Computed values

| Compound | Space group | Method | Result |
|---|---|---|---|
| NaNiMn2O6 | Cm | PBE | conventional cell volume 472.8 Å³; number of atoms in the cell 40; volume per atom 11.82 Å³ |
| lithium niobate | Cm, monoclinic | r2SCAN | conventional cell volume (40 atoms) 661.6 Å³ |
| RbTlCu2I4 | I222, orthorhombic | r2SCAN+rVV10 | conventional cell volume (Z = 2) 584.5 Å³ |
| Pb2GaNbO6 | R3m, rhombohedral | r2SCAN | conventional cell volume (hexagonal axes) 1534 Å³; number of formula units Z 12 |
| Ca2ZrTiO6 | I4/m, tetragonal | rigid-ion Morse (force field) | conventional cell volume 245.6 Å³; number of atoms in the cell 20; volume per atom 12.28 Å³ |
| PtNb2S4Se2 | C2/m | HSE06+D3(BJ) | conventional cell volume (18 atoms) 336.8 Å³ |
| BiTaO4 | Pnna | vdW-DF2 | conventional cell volume 360.2 Å³; number of formula units Z 4 |
| TaRh2 | Cmmm, orthorhombic | r2SCAN | conventional cell volume 178.6 Å³; number of formula units Z 4 |
| BaSr3Pd4Te4 | C2, monoclinic | PBEsol | conventional cell volume 644.6 Å³; number of formula units Z 2; volume per atom 26.86 Å³ |
| C4H12I2CuN20 | P4nc, tetragonal | r2SCAN+D3(BJ)-ATM | conventional cell volume (Z = 2) 959.5 Å³ |
| Ac4Cu3RhO12 | C2/m | r2SCAN | conventional cell volume 496.0 Å³; number of formula units Z 2; volume per atom 12.40 Å³ |
| Rh3Al5 | P-6m2, hexagonal | BEEF-vdW | conventional cell volume 120.0 Å³; number of atoms in the cell 8 |
| zinc-blende InP | F-43m | PBE | conventional cell volume (Z = 4) 211.8 Å³; volume per atom 26.48 Å³ |
| Fe3Co2Pt4 | C2/m, monoclinic | MACE-MPA-0 (machine-learned potential) | conventional cell volume 245.8 Å³; number of formula units Z 2 |
| cesium tellurite | P321, trigonal | PBE | conventional cell volume (12 atoms) 338.0 Å³ |
| Ti4MoWC4 | Pm, monoclinic | PBEsol | conventional cell volume 113.8 Å³; number of formula units Z 1; volume per atom 11.38 Å³ |
| Fe3Ni2 | P4/mmm | r2SCAN | conventional cell volume 112.9 Å³; number of formula units Z 2 |
| NbSiP | P4/nmm, tetragonal | PET-OMat-S (machine-learned potential) | conventional cell volume 92.03 Å³; number of formula units Z 2; volume per atom 15.34 Å³ |
| Zr2Au2In | P4_2/mnm, tetragonal | SOGGA11 | conventional cell volume 411.4 Å³; number of atoms in the cell 20 |
| Sn3Si3N8 | Imm2, orthorhombic | r2SCAN | conventional cell volume 299.5 Å³; number of atoms in the cell 28; volume per atom 10.70 Å³ |
| Ta5WNb2C6 | Pm, monoclinic | PBE | conventional cell volume 172.7 Å³; number of formula units Z 1 |
| TaMoS2Se2 | P3m1 | optB88-vdW | conventional cell volume (6 atoms) 124.4 Å³ |
| NbV3O10 | Pm, monoclinic | r2SCAN+rVV10 | conventional cell volume (14 atoms) 175.4 Å³ |
| lithium hexafluorostannate | P-31m, trigonal | r2SCAN | conventional cell volume (Z = 1) 95.64 Å³ |